First-principles data

r²SCAN run on half-Heusler HfNiPb finished: conduction-band effective mass = 0.54 mₑ
optB88-vdW run on AgAl2AsSe2 (I-4m2, #119) finished: conduction-band effective mass = 0.12 mₑ
r²SCAN run on Au5FCl4 (I4/mmm) finished: conduction-band effective mass = 0.44 mₑ
r2SCAN+rVV10 run on BrCsO3U (P21/m, #11) finished: conduction-band effective mass = 21.00 mₑ
r²SCAN run on HfO6SrTe (P-31c, #163) finished: conduction-band effective mass = 0.68 mₑ
LDA run on XeF2 (I4/mmm), -0.75% uniaxial strain along [001] finished: conduction-band effective mass = 1.00 mₑ
r²SCAN run on Er2P3N7 (P-421m) finished: conduction-band effective mass = 0.67 mₑ
r²SCAN run on K4CrO4(NO3)2 (P21/c) finished: conduction-band effective mass = 42.00 mₑ